First-principles data

[PET-OMAD-S+D3(BJ) (machine-learned potential)] BaCaSeTe (space group Cm): polycrystalline shear wave velocity = 2.212 km s⁻¹, Debye temperature from elastic wave velocities = 231.4 K
[DFT (PBEsol)] ordered YSb0.25As0.75 (space group Pm-3m): polycrystalline shear wave velocity = 2.930 km s⁻¹, Debye temperature from elastic wave velocities = 330.6 K